DFT results

| crystal | space group | method | isochoric heat capacity (50 K) [J/(mol K)] | isochoric heat capacity (100 K) [J/(mol K)] | isochoric heat capacity (200 K) [J/(mol K)] | isochoric heat capacity (298 K) [J/(mol K)] | isochoric heat capacity (600 K) [J/(mol K)] | isochoric heat capacity (1000 K) [J/(mol K)] |
|---|---|---|---|---|---|---|---|---|
| monoclinic YWN$_{3}$ | Pm | DFT-r2SCAN | 14.5 | 38.5 | 71.5 | 91.0 | 113.0 | 120.0 |